Computed values

Compound, Symmetry, Functional, States at the Fermi level [per eV per atom]
orthorhombic La3InSi, "Fmm2, no. 42", r²SCAN, 0.59
orthorhombic La3CuAg3, "Imm2, no. 44", r²SCAN, 0.76
orthorhombic La6GaGe2, "Immm, no. 71", r²SCAN, 0.64
monoclinic V3CoIr6, "P2_1/m, no. 11", r²SCAN, 0.57
Sc2VRh5B2, P4/mbm, r²SCAN, 0.23
tetragonal ScHf2Ga9, "P4/mmm, no. 123", r²SCAN, 0.29
trigonal Ag3In2SbSe6, "P-3m1, no. 164", r²SCAN, 0.14
tetragonal VRu2Pd, "P4/mmm, no. 123", r²SCAN, 0.83
orthorhombic ScTiGe4, "Amm2, no. 38", r²SCAN, 0.30
Sr3Ni2O6, I4/mmm, r2SCAN+U, 0.28
Y4ZrN5, I4/m, r²SCAN, 0.15
hexagonal TiAuZn4, "P6/mmm, no. 191", r²SCAN, 0.42